DFT results

Hf3Zr2SnO2 (No. 5) | DFT (PBEsol) | cell volume V: 277.4 Å³ | number of formula units Z: 2 | volume per atom: 17.34 Å³
divanadium phosphide (No. 62) | r2SCAN meta-GGA | unit cell volume: 150.6 Å³ | number of formula units Z: 4
AuSb4 (No. 68) | DFT (PBE) | unit cell volume (Z = 4): 550.4 Å³
KSO2Br (No. 59) | r²SCAN+rVV10 | cell volume V (Z = 2): 217.7 Å³